Computed values

| formula | symmetry | method | remark | highest-frequency Γ mode without LO–TO splitting [cm-1] |
|---|---|---|---|---|
| Sc2Si | P-3m1, No. 164 | rVV10 | without LO-TO splitting | 325 |